{"compound": "Ga2 Sc1", "space_group": "Cmmm", "system": "(110) surface, terminated by half a layer of Ga, with Ga and Sc beneath", "method": "r2SCAN", "tensile surface stress averaged over directions [N/m]": 1.5}
{"compound": "PdV2O6", "space_group": "C2/c", "system": "holes", "method": "r2SCAN + spin-orbit coupling", "remark": "The undoped crystal's own electrons and holes change the coefficient by 10 μV/K or more up to 10¹⁸ per cm³ at 600 K and up to 10¹⁹ at 900 K, and the second set's often at heavier doping and lower temperature too. Those values hang on the gap, and on giving electrons and holes the same relaxation time. r2SCAN usually makes a gap too narrow. HSE06 gives these bands a gap of 1.99 eV", "Seebeck coefficient at 600 K (doping 1e+18 per cm³) [μV/K]": 659, "Seebeck coefficient at 600 K (doping 1e+19 per cm³) [μV/K]": 496, "Seebeck coefficient at 600 K (doping 1e+20 per cm³) [μV/K]": 301, "Seebeck coefficient at 600 K (doping 1e+21 per cm³) [μV/K]": 124}
{"compound": "Ag1 Rb1 Te1", "space_group": "P4/nmm", "method": "LDA", "volume [Å³ per atom]": 30.0}
{"compound": "cubic NaCl (100) grown on tetragonal K2HgO2 (001)", "method": "r2SCAN+rVV10 with HSE06 band edges", "valence offset (film less substrate) [eV]": -1.66, "conduction offset (film less substrate) [eV]": 1.74}
{"compound": "B2 Ba1 F8", "space_group": "C2/m", "method": "r2SCAN", "shear modulus [GPa]": 15, "Young's modulus [GPa]": 41}
{"compound": "cubic BaTiO3", "space_group": "Pm-3m", "system": "(100) surface, terminated by half a layer of TiO2, with BaO beneath, from the bulk band edges", "method": "r2SCAN", "surface electron affinity [eV]": 3.94, "experimental value": "BaTiO3 (P4mm): surface electron affinity 3.82 eV"}
{"compound": "Cl1 Mn3 Na2 O14 P4 Rb1", "space_group": "C2/c", "method": "HSE06", "calculated least direct gap [eV]": 5.19}
{"compound": "Fe1 Nb1 Ti4", "space_group": "C2/m", "method": "r2SCAN", "Curie Weiss temperature [K]": 68}
{"compound": "Ir1 O8 P1 Tl2", "space_group": "Cmmm", "method": "r2SCAN+SOC", "density of states within about 0.4 eV of the Fermi level [states/eV per atom]": 0.166, "largest spin moment on one atom [μB]": 0.793, "largest orbital moment on one atom, in size [μB]": 0.032}
{"compound": "B2 WMo", "space_group": "Pm-3m", "method": "r2SCAN", "bulk modulus [GPa]": 298}
{"compound": "C22H30CoN12O8", "space_group": "P-1", "method": "r2SCAN+rVV10", "volume [Å³ per atom]": 8.9}
{"compound": "Sc2Se2S", "space_group": "C2/m", "system": "N on Se's site, in the growth that favours it most", "method": "r2SCAN with HSE06 band edges", "formation energy with Fermi level in mid gap [eV]": 1.50}
{"compound": "orthorhombic CaTi2O4 (001) on top of cubic PbSe (100)", "method": "r2SCAN+rVV10", "remark": "this method failed a lab check: work of separation", "work of separation [J/m²]": 1.16}
{"compound": "Rb1 Si1", "space_group": "I41/acd", "method": "HSE06", "calculated band gap [eV]": 1.73}
{"compound": "PuI3", "space_group": "Cmcm", "system": "sheet, 1 layer", "method": "rVV10", "magnetic moment [μB per atom]": 1.25}
{"compound": "Mo2 Nb1 W1", "space_group": "P4/mmm", "system": "Mo_W^0, 32-atom host supercell", "method": "PBEsol", "density of states within about 0.4 eV of the Fermi level [states/eV per atom]": 0.506}